Calculated properties

Within r2SCAN+rVV10, a Li(110)/Ca3SnO(110) junction is found to have a shortest distance across the interface of 1.99 Å and an interface dipole (ID) of 1.46 eV.
a MoP(10-10)/CaS(100) junction was studied in r2SCAN+rVV10, where its shortest distance across the interface equals 2.15 Å and its interface dipole (ID) equals 1.47 eV.
a Cu3NbS4(110)/hexagonal GaN(10-10) junction, fit 2 was studied in r2SCAN+rVV10, where its shortest distance across the interface equals 1.87 Å.
Within r2SCAN+rVV10, a NbGa3(101)/AlSb(110) junction is found to have a shortest distance across the interface of 2.51 Å and an interface dipole (ID) of 0.05 eV.